First-principles data

With HSE06, with r²SCAN's spin-orbit correction, we obtain for orthorhombic BiMg2BaSb [Pnma] (wavelength: 980, thickness: 1000, diameter: 20, bias: 1, gap: HSE06, bands: hse06) a computed band gap in the photodiode of 0.76 eV. With MACE-MPA-0 (machine-learned potential), we obtain for a Cd atom occupying an In lattice site in cubic InRuBa2O6 [Fm-3m] (substituted fraction x = 1/4) (remark: not the ground state) a substitution energy of 1.46 eV. Calculations on triclinic ordered InTe0.5S2.5 [P1] with r²SCAN and r²SCAN+rVV10 yield a static permittivity of 16.7. Calculations on TlSbO4 [P2/c] with r2SCAN meta-GGA yield a shear modulus of 52 GPa and a Young's modulus of 139 GPa. Calculations on tetragonal MgKAs [P4/nmm] with r²SCAN and r²SCAN+rVV10 yield a highest polar longitudinal frequency of 309 cm-1. Calculations on the (12-38) surface of Mn3Co4Ge [R-3m] with r2SCAN meta-GGA yield a surface energy of 2.41 J/m². Calculations on Rb2SiS3 [C2/m] with r²SCAN+rVV10 yield a highest phonon frequency of 626 cm-1, a highest longitudinal phonon frequency at gamma of 626 cm-1, a mean phonon frequency of 201 cm-1, a Debye temperature of the mean phonon frequency of 385 K, a widest phonon gap of 92 cm-1 and a zero point energy of 37.3 meV/atom. With r²SCAN+rVV10, we obtain for hexagonal SnNi2Te2 [P6_3/mmc] a plasma frequency of 4.45 eV, a rms Fermi velocity of 5.11 ×10⁵ m/s, a resistivity times mean free path of 13.8 ×10⁻¹⁶ Ω m², a lowest plasma frequency of 2.67 eV, a highest plasma frequency of 5.11 eV and a resistivity times mean free path along best axis of 10.7 ×10⁻¹⁶ Ω m². Calculations on tetragonal Ti4Si3Pd [P4/mmm] with r2SCAN meta-GGA yield a volume of 14.5 Å³ per atom. Calculations on trigonal MnBiTlCl6 [P-31c] with r²SCAN+U+rVV10 yield an energy above hull of 29 meV/atom, a density of 4.17 g/cm³ and a formation energy with spin-orbit coupling of -1.237 eV/atom. Calculations on orthorhombic Ga2Mg4Y [Cmmm] with r2SCAN meta-GGA yield an electrons outside the atoms per formula unit of 0.36. With r²SCAN+rVV10, we obtain for acetic acid (C2H4O2) [Pna2_1] a mean phonon frequency (C) of 855 cm-1, a mean phonon frequency (H) of 1632 cm-1 and a mean phonon frequency (O) of 493 cm-1. With AM05, we obtain for the (010) surface plane of monoclinic CdCu2GeSSe3 [Cm] (d_slab = 8.0 Å) a surface ionization energy of 5.23 eV. With r²SCAN+rVV10, we obtain for orthorhombic ordered ZrSe0.5S1.5 [Pmn2_1] a bulk modulus of 36 GPa. Calculations on orthorhombic PdHfGeSi [Pmn2_1] (using the TiPdGeSi cell parameters) with PET-MAD-S 1.6 (machine-learned potential) yield a lowest optical phonon at the zone centre (negative if imaginary) of 85.39 cm⁻¹. With r2SCAN meta-GGA, we obtain for CoRhGe2 [Pmc21] a net moment of 0.00 μB per atom. With r²SCAN+rVV10, we obtain for rhombohedral Bi6GeTe10 [R-3m] a computed band gap of 0.76 eV. With r2SCAN meta-GGA, we obtain for Sc4BiSb2 [I-42d] a field gradient Vzz (Sc) of 0.69 ×10²¹ V/m², a field gradient's asymmetry (Sc) of 0.74, a quadrupole coupling size (Sc) of 3.67 MHz, a highest NQR line (Sc) of 0.740 MHz, a field gradient Vzz (Bi) of 10.7 ×10²¹ V/m² and a field gradient's asymmetry (Bi) of 0.00. Calculations on Fm-3m HfN(100) on Cmcm SrSn(111) with r²SCAN+rVV10 yield a work of separation of 1.09 J/m², a shortest distance across of 2.81 Å and a contact potential of -1.22 eV. With r²SCAN-L, we obtain for rutile GeO2 [P4_2/mnm] (ε_[110] = -2%, uniaxial) an energy relative to the unstrained cell of 4.559 meV/atom and a uniaxial stress, positive in tension of -9.265 GPa. With DFT-LDA, we obtain for MgGa2PbN4 [I-42m] a computed band gap of 0.68 eV. Calculations on the (001) surface plane of orthorhombic TaZr2Ge6 [C222] (d_slab = 13.9 Å) with r2SCAN meta-GGA yield a mean distance to the nearest neighbour of 2.720 Å, a distance between the film's outermost nuclei of 11.65 Å and a shortest distance between two atoms of 2.688 Å. Calculations on monoclinic CrSbF10 [P2_1/c] with r²SCAN+U+rVV10 yield a field gradient Vzz (Cr) of 2.31 ×10²¹ V/m², a field gradient's asymmetry (Cr) of 0.97, a quadrupole coupling size (Cr) of 8.36 MHz and a highest NQR line (Cr) of 4.80 MHz. Calculations on monoclinic Nb2TaCa3N6 [C2/m] with r2SCAN meta-GGA yield a permittivity at 633 nm (ε1) of 4.3 and a permittivity at 633 nm (ε2) of 1.9.